When δ′-LiAl3(110) (terminated by half a plane of Al over LiAl) is calculated with r2SCAN, the displacement of surface aluminum atoms away from the middle of the slab is -0.18 angstrom.

When RuW2Te4 (space group P-1) is calculated with r²SCAN+rVV10, the magnetization M is 0.00 μB/atom.

We ran r2SCAN on Fe5Co3Ni2 (space group C2/m) and found that its formation energy per atom is -0.12 eV per atom.

We ran PBEsol on Co4AgAl5(110) (space group P4/mmm) (6.0 Å thin film) and found that its E_surf is 2.14 J m⁻².

When Cs2KRbCa4Sb4 (space group I4mm) (-1.5% uniaxial deformation along [100], cell otherwise fixed) is calculated with r²SCANh, the calculated electronic band gap is 2.38 eV.

When IrSF (space group R3m) (calculated at 300 K) is calculated with r²SCAN+rVV10, the phononic part of the thermal conductivity for heat flow along the crystallographic a axis is 46 W/m·K, the b-axis lattice thermal conductivity is 46 W/m·K and the LTC along the c-axis is 2.6 W/m·K.

We ran r²SCAN+rVV10 on Nb5N6(10-12) [P63/mcm] grown on PbSb2O6(10-11) [P-31m] (remark: this method failed a lab check: work of separation) and found that its work of separation is 2.41 J m⁻².

When MnAlIrO6 (space group P-31c) is calculated with r²SCAN+U, the lattice vibrational free energy at 50 K is 77 meV atom⁻¹, the lattice vibrational free energy at 100 K is 76 meV atom⁻¹, the lattice vibrational free energy at 200 K is 71 meV atom⁻¹, the lattice vibrational free energy at 298 K is 59 meV atom⁻¹, the lattice vibrational free energy at 600 K is -11 meV atom⁻¹ and the lattice vibrational free energy at 1000 K is -158 meV atom⁻¹.

When C6H8I4N4Pb (space group C2/c) is calculated with r²SCAN shifted to the HSE06 gap + spin-orbit coupling, the calculated absorption threshold measured from the band-gap energy is 0.00 eV, the E_onset (direct absorption, α = 10/μm) is 2.43 eV, the α at 589 nm (direct transitions only) is 2.2 per μm and the η_max of an ideal 0.5 μm thick solar cell (direct transitions only) is 26.9 %.

When TlPCl3 (space group P-1) is calculated with r²SCAN+rVV10, the hole effective mass along a is 0.10 mₑ and the hole effective mass along b is 2.4 mₑ.

When CoTi(SO4)3 (space group Cc) is calculated with HSE06, the calculated electronic band gap is 3.00 eV.

We ran r2SCAN on Ni7Zn2Ga3 (space group Fmmm) and found that its density of states at the Fermi level is 0.42 per eV per atom.

When BaSn4Te5 (space group Immm) is calculated with r²SCAN + spin-orbit coupling, the energy separation of the spin-split valence bands is 0.00 meV, the VB spin-splitting coefficient α is 0.00 eV Å, the CB spin splitting is 0.00 meV and the spin-splitting coefficient αCB is 0.00 eV Å.

When C11H11BF2O3S (space group P-1) is calculated with r²SCAN+rVV10, the C24 is 0.1 GPa, the C25 is -1.6 GPa, the C26 is 0.1 GPa, the C34 is -3.4 GPa, the C35 is 10.4 GPa and the C36 is -3.3 GPa.

When Sr3Al2Ge2 (space group Immm) is calculated with r2SCAN, the shear modulus G is 33 GPa and the Young's modulus is 79 GPa.

When La8Ir3AsTe4 (space group R-3m) is calculated with r²SCAN+rVV10, the Vzz at the As nucleus is 2.00 ×10²¹ V/m², the (Vxx − Vyy)/Vzz at the As site is 0.00, the As quadrupolar coupling constant CQ (absolute value) is 15.0 MHz and the highest NQR transition frequency for As is 7.52 MHz.